Compound, Space group, Theory, Remark, B/G, Longitudinal acoustic velocity [km/s], Transverse elastic wave velocity vt [km/s], Average sound velocity [km/s], Debye temperature θD [K], Minimum phonon thermal conductivity [W/m·K]
orthorhombic intermetallic La2Au5Al5, Pmmm, r²SCAN, "metallic, and in good metals electrons carry most of the heat", 2.10, 4.30, 2.32, 2.59, 285, 0.68